Calculated properties

1. AlBP2 (space group P-4m2): r2SCAN0 computed band gap 2.21 eV
2. Cs3Na2I3Cl2 (space group I4/mmm): r2SCAN+rVV10 mean Bader charge (Cs) 0.82 e, mean Bader charge (Na) 0.87 e, mean Bader charge (I) -0.81 e, mean Bader charge (Cl) -0.89 e